DFT results

* MgAg₂GeS₄ in No. 82, antisite silver on the magnesium sublattice: r2SCAN with HSE06 band edges (remark: further charges may be stable) lattice reorganization energy λ (e⁻ capture, initial q = 0) 0.14 eV, full width at half maximum of the emission band at 300 K for electron capture at charge 0 0.20 eV
* epsilon-silver vanadium oxide, silicon on the vanadium site, site 4i at 0.37 0 0.58: r2SCAN with HSE06 band edges (remark: further charges may be stable) lattice reorganization energy λ (h⁺ capture, initial q = -1) 0.34 eV